{"formula": "Sr2Ca2SnGe", "sg": "Pmn21, no. 31", "xc": "PET-OMat-S (machine-learned potential)", "cell volume V [Å³]": 398.4, "number of formula units Z": 2}
{"formula": "MgGa2SiAs4", "sg": "C2, no. 5", "xc": "r2SCAN meta-GGA", "conventional cell volume (Z = 2) [Å³]": 369.7, "volume per atom [Å³]": 23.10}
{"formula": "TaNbO5", "sg": "Cm", "xc": "GGA-PBE", "unit cell volume [Å³]": 199.1, "number of formula units Z": 2, "volume per atom [Å³]": 14.22}
{"formula": "Mn6IrCo", "sg": "P4/mmm, no. 123", "xc": "MACE-MPA-0 (machine-learned potential)", "cell volume V [Å³]": 93.26, "number of atoms in the cell": 8}
{"formula": "AuTaO3", "sg": "R-3c, no. 167", "xc": "HSE06 hybrid DFT", "unit cell volume (hexagonal axes) [Å³]": 364.9, "number of formula units Z": 6}
{"formula": "La4SnPTe2", "sg": "P2/m, no. 10", "xc": "r²SCAN+SOC", "cell volume (Z = 1) [Å³]": 265.7}
{"formula": "scheelite-type strontium chromate", "xc": "GGA-PBEsol", "unit cell volume [Å³]": 326.6, "number of atoms in the cell": 24}
{"formula": "KSc(SO4)2", "sg": "C2/m, no. 12", "xc": "PBE0", "volume of the unit cell (Z = 2) [Å³]": 366.7}
{"formula": "TiGeTe4", "sg": "Cmc21, no. 36", "xc": "vdW-DF3-opt2", "volume of the unit cell (24 atoms) [Å³]": 665.3}
{"formula": "Rb3K2SrBr6", "sg": "C2/m, no. 12", "xc": "r²SCAN+rVV10", "conventional cell volume [Å³]": 937.2, "number of formula units Z": 2}
{"formula": "Mn3Co3AsP2", "sg": "P-62m, no. 189", "xc": "GGA-PBE", "cell volume [Å³]": 106.9, "number of atoms in the cell": 9, "volume per atom [Å³]": 11.88}
{"formula": "WSiC2", "sg": "P63mc", "xc": "SevenNet-l3i5 (machine-learned potential)", "volume of the conventional unit cell (Z = 2) [Å³]": 93.02}